crystal	symmetry	case	functional	result
Sn$_{5}$Te$_{6}$(10$\bar{1}$1) surface	No. 166	terminated by a half layer of Sn, with Te, Te, Sn, Te and Sn beneath	r²SCAN+rVV10	mean tensile surface stress (τ$_{11}$ + τ$_{22}$)/2 0.6 N/m
ZrHfC	No. 12	-	r²SCAN	ρ 9.27 g/cc; decomposition energy (negative if stable) 42 meV atom⁻¹; cohesive energy per atom 7.30 eV/atom; density of states at the Fermi energy 0.58 per eV per atom
SrNi2P2	I4/mmm	-	rSCAN	average DOS within approximately ±0.2 eV of the Fermi level 0.596 states/eV per atom
Al2TiBr8	Pnnm	at 300 K	r²SCAN+U+rVV10	lattice thermal conductivity along the a axis 1.2 W m⁻¹ K⁻¹; lattice contribution to the b-axis thermal conductivity 0.48 W m⁻¹ K⁻¹; c-axis lattice thermal conductivity 0.25 W m⁻¹ K⁻¹
Na2AgPmBr6	R3	-	r²SCAN+rVV10 shifted to the HSE06 gap	refractive index n (λ → ∞) 1.85; ε$_{inf}$ 3.41; optical constant n at 589 nm 1.89; zero-frequency electronic birefringence Δn(0) 0.000; birefringence at 589 nm 0.001; Abbe's number 27
AlIr$_{5}$Mg$_{2}$Si$_{2}$	No. 127	-	r²SCAN	unscreened plasma energy of the conduction electrons 3.71 eV; smallest eigenvalue of the unscreened plasma frequency tensor 2.74 eV; lowest-energy plasmon 21.24 eV; −ε$_{1}$/ε$_{2}$ at 633 nm 0.04; solar absorptance at zero transmittance 43 %; T$_{lum}$ (film thickness 10 nm) 35 %
Cd$_{3}$As$_{2}$O$_{8}$	No. 2	-	HSEsol	electron effective mass m* 0.33 mₑ
scandium oxide fluoride	No. 92	phosphorus-for-oxygen substitution, 1 out of 16	LDA	theoretical energy separation between the highest filled and lowest empty states 0.670 eV
GaNiGe	No. 216	spin-orbit: if heavy	isotropic Eliashberg theory in r²SCAN	isotropic Eliashberg T$_{c}$ 0.7 K
Ti5Ru4Al	P4/mmm	-	r²SCAN	unit-cell parameter a 3.083 Å; lattice parameter c 15.47 Å; ρ 7.577 g/cc; nearest-neighbor distance averaged over all atoms 2.652 Å; min. internuclear distance 2.621 Å
Al$_{4}$CuFe$_{3}$	No. 139	double counting: fixed, bands: r2scan, kelvin: 600	r²SCAN+DMFT at 600 K with a fixed double counting, paramagnetic	energy gap from paramagnetic DMFT 0.0 eV; largest PM-state long-lived site magnetic moment along one axis calculated with DMFT 0.51 Bohr magnetons; maximum instantaneous local moment along a single axis (DMFT) 1.68 Bohr magnetons
TaVSi	Pnma	-	r²SCAN	G 131 GPa; Young's modulus 328 GPa; Poisson's ratio 0.25; ρ 9.94 g/cc; bulk modulus of elasticity 221 GPa; universal anisotropy index A^U 0.63